Calculated properties

LDA predicts that SbAsO4 (I41/a, no. 88) (remark: doubtful: the cell is unstable against strain in DFT) has a G_VRH of 37.35 GPa, a VRH Young's modulus of 103.3 GPa, a C11 of 213.3 GPa, a C12 of 156.2 GPa, a C13 of 100.5 GPa and a C33 of 193.3 GPa.

r2SCAN with HSE06 band edges predicts that InP(001) covered by Ti2AlN (remark: this method failed a lab check: a barrier's change between two contacts on one III–V crystal; this method failed a lab check: a barrier's change between two nitrides or other such compounds on Si or Ge) has a barrier height ΦBn of 0.342 eV and a barrier height ΦBp of 0.994 eV.

r²SCAN gives double perovskite NaLa2OsO6 a mn* at 27° to the bc-plane normal of 2.7 m_0, a me*[010] of 5.9 m_0 and a conduction-band effective mass at 7° from [10−1] of 12 m_0.

r²SCAN predicts that UGa3 (Pm-3m, no. 221) has a net magnetization of 0.00 μB per atom.

r2SCAN+rVV10 predicts that Rb2TiBr5Cl (I4mm, no. 107) has a hull distance of 2 meV per atom, an atomisation energy per atom of 3.49 eV atom⁻¹ and a density of 3.95 g/cc.

r2SCAN+rVV10 predicts that RbSrIrCl6 (P312, no. 149) has a hull distance of 84 meV per atom, an atomisation energy per atom of 3.79 eV atom⁻¹, a density of 3.42 g/cc and a DFT+SOC formation energy of -1.772 eV atom⁻¹.

r2SCAN+rVV10 predicts that a film of CoSi(110) (P213) on TiS3(001) (P21/m) has a minimum atom–atom distance between film and substrate of 2.20 Å and an interface dipole potential of 0.04 eV.

r²SCAN predicts that SrNiBr6 (R-3, no. 148) has a conduction-band effective mass of 1.66 m_0.

r2SCAN+rVV10 predicts that a film of Ti2GaC(0001) (P63/mmc) on MoO3(100) (Pnma) has a minimum atom–atom distance between film and substrate of 1.95 Å and an interface dipole potential of -1.73 eV.

WC predicts that PdAu (P-3m1, no. 164) has a mean density of states in a window of roughly ±0.2 eV centred on EF of 1.079 states/eV per atom and a mean magnitude of the group velocity on the Fermi surface of 3.364 10⁵ m/s.

r2SCAN+rVV10 predicts that Cd2Zn2TeSe3 (C2, no. 5) has a Zn–Se nearest-neighbor distance of 2.45 Å, a Zn–Te nearest-neighbor distance of 2.61 Å and a Cd–Se nearest-neighbor distance of 2.64 Å.

r2SCANh predicts that TiTeO4 (Pna21, no. 33) has a net magnetization of 0.00 μB per atom.

PET-MAD-S 1.6 (machine-learned potential) predicts that Ag2GeSeTe2 (Cmc21, no. 36) has a bulk modulus of 43 GPa.

r²SCAN predicts that TaRh2Cu (Fm-3m) has an average QTAIM charge of Ta of 1.54 e, an average QTAIM charge of Rh of -0.79 e and an average QTAIM charge of Cu of 0.04 e.

vdW-DF2 predicts that Ni3Te4 (R-3m) has a mean atomic volume of 24.8 Å³/atom.

r2SCAN+rVV10 predicts that Rb2Cd2USe4 (C2/m) has a mean atomic volume of 29.9 Å³/atom.

r²SCAN predicts that Nb5N6 (P63/mcm, no. 193) has a net magnetization of 0.00 μB per atom.

r²SCAN predicts that Y3Co2 (Cmmm) has a maximum local spin magnetic moment μ_spin within a sphere of 1.44 Bohr magnetons.

rev-vdW-DF2 predicts that Pb4Hg2Se2TeS3 (C2, no. 5) (lattice parameters set to Cd4Hg2Se2TeS3 values) has a mean density of states in a window of roughly ±0.4 eV centred on EF of 0.254 states/eV per atom.

HSE06 predicts that Ag2RbPS4 (I-42m) (on the lattice of Na2RbPS4) has a calculated min. direct gap of 3.032 eV.

r2SCAN+SOC predicts that Pt5GaP (P4/mmm) (remark: The undoped crystal's own electrons and holes change the coefficient by 10 μV/K or more up to 10²⁰ per cm³ at 300 K, up to 10²¹ at 600 K and up to 10²¹ at 900 K, and the second set's often at heavier doping and lower temperature too. Those values, of which some even have their sign reversed, hang on the overlap, and on giving electrons and holes the same relaxation time. r2SCAN can close a real gap. HSE06 gives these bands no gap) has an intrinsic conductivity per unit relaxation time (σ/τ) at T = 300 K of 150 ×10¹⁸ per Ω m s, an intrinsic conductivity per unit relaxation time (σ/τ) at T = 600 K of 160 ×10¹⁸ per Ω m s and an intrinsic conductivity per unit relaxation time (σ/τ) at T = 900 K of 160 ×10¹⁸ per Ω m s.

r²SCAN gives La2Zn3InGa4 (P-4m2, no. 115) a mean atomic volume of 20.4 Å³/atom.

r²SCAN predicts that Heusler SmCu2In has a G of 39.3 GPa, a Young's modulus of 103 GPa, a Poisson coefficient of 0.31, a density of 8.78 g/cc, a bulk modulus (K) of 90.9 GPa and an elastic anisotropy (universal index) of 0.00.

PET-OMat-S (machine-learned potential) gives a W_Ta center in TaCoSi (F-43m, no. 216) (1/8 substitution) a substitutional energy of 1.16 eV.

r²SCAN gives Pd5Ag2Zn (I4/mmm, no. 139) an average QTAIM charge of Pd of -0.15 e, an average QTAIM charge of Ag of 0.10 e and an average QTAIM charge of Zn of 0.54 e.

r²SCAN predicts that La2SF4 (R-3m, no. 166) (300 K) has an intragranular κ_lat along the a axis (grain size 100 nm) of 2.7 W m-1 K-1, a lattice thermal conductivity along the b axis within a single 100 nm grain of 2.7 W m-1 K-1 and a κL along c in a single 100 nm grain of 1.9 W m-1 K-1.

r²SCAN gives NaNbS6 (Cc, no. 9) an average QTAIM charge of Na of 0.88 e, an average QTAIM charge of Nb of 1.90 e and an average QTAIM charge of S of -0.46 e.

HSE06 predicts that Cs3OCl (Pnma, no. 62) has an optical dielectric constant of 3.00, a refractive index (RI) of 1.73, a birefringence δ of 0.021, a below-bandgap Fresnel reflectance of 0.072 and an αe of 15.9 Å³ per formula unit.

HSE06+SOC predicts that Bi4Se3S3 (Pmc21, no. 26) has a ni(600 K) of 2e+15 per cm³ and a ni(900 K) of 1.6e+17 per cm³.

r²SCAN predicts that Sr2MnAlS5 (P1) has a 11 component of the elastic stiffness tensor in Voigt notation of 104 GPa, a 12 component of the elastic stiffness tensor in Voigt notation of 26.7 GPa, a 13 component of the elastic stiffness tensor in Voigt notation of 28.2 GPa, a 22 component of the elastic stiffness tensor in Voigt notation of 77.9 GPa, a 23 component of the elastic stiffness tensor in Voigt notation of 39.7 GPa and a 33 component of the elastic stiffness tensor in Voigt notation of 67.5 GPa.

r²SCAN predicts that Li2MgH4 (Pbam) has a magnitude of the Mg quadrupole coupling constant of 3.61 MHz and a position of the highest-frequency peak in the magnesium NQR spectrum of 1.06 MHz.

r²SCAN predicts that MAB phase Mn2AlB2 (001) (outermost layer a half layer of AlB2, subsurface 2 Mn) has an E_surf of 2.68 J/m².